[MACE-MPA-0 (machine-learned potential)] GeO₄Ti (space group No. 30): unit cell volume (12 atoms) = 120.5 Å³, volume per atom = 10.04 Å³